{"formula": "tetragonal diindium trisulfide", "case": "free holes", "xc": "r2SCAN+SOC", "peak relaxation-time-normalized power factor at room temperature [×10¹⁰ W/(m K² s)]": 10, "peak relaxation-time-normalized power factor at 600 K [×10¹⁰ W/(m K² s)]": 12, "peak relaxation-time-normalized power factor at 900 K [×10¹⁰ W/(m K² s)]": 14}